1. NiAu2PtSi4 (space group Pm): PBE unit cell volume 132.3 Å³, number of formula units Z 1
2. ReTiTe4 (space group Pmmn): rev-vdW-DF2 cell volume V (12 atoms) 305.3 Å³
3. TlCaCsF4 (space group I4mm): PBEsol conventional cell volume 279.7 Å³, number of atoms in the cell 14, volume per atom 19.98 Å³
4. LuCuS2 (space group P3m1): PBEsol cell volume V (Z = 1) 75.11 Å³
5. BaNa2S2 (space group P-3m1): r2SCAN conventional cell volume (Z = 1) 135.2 Å³, volume per atom 27.04 Å³
6. MgSe (space group R-3m): HSE06+D3 volume of the unit cell (hexagonal axes) 345.7 Å³, number of atoms in the cell 12
7. CsBaPt4 (space group F-43m): r2SCAN unit cell volume (Z = 4) 516.0 Å³
8. InLaSi2 (space group P-3m1): MACE-MPA-0 (machine-learned potential) cell volume 189.0 Å³, number of formula units Z 2
9. ZrPtIn (space group F-43m): r2SCAN unit cell volume (12 atoms) 263.8 Å³
10. Al2OsFeTa2 (space group Cmcm): r2SCAN conventional cell volume 356.9 Å³, number of formula units Z 4
11. Ca2LiNS (space group P4/mmm): r2SCAN unit-cell volume (Z = 1) 87.70 Å³
12. BaAg2SnTeS2Se (space group P1): SevenNet-l3i5 (machine-learned potential) unit-cell volume 232.9 Å³, number of formula units Z 1